Calculated properties

Compound & Symmetry & Theory & Result \\
\hline
YRh3B2 & P6/mmm & r²SCAN & lattice constant a 5.385 Å; lattice constant c 3.126 Å; density 8.868 g/cm³; mean distance to the nearest neighbour 2.355 Å \\
HgInAsSe & R3m & r²SCAN & lattice constant a 4.339 Å; lattice constant c 21.39 Å; density 6.703 g/cm³; mean distance to the nearest neighbour 2.608 Å \\
Ga$_2$SbSe & #12 & PBEsol & lattice constant a 6.703 Å; lattice constant b 3.879 Å; lattice constant c 7.005 Å; density 6.548 g/cm³; mean distance to the nearest neighbour 2.766 Å; mean distance from Se to its 6 nearest neighbours 2.747 Å \\
AlInCu$_2$S$_4$ & #121 & r²SCAN & lattice constant a 5.416 Å; lattice constant c 10.73 Å \\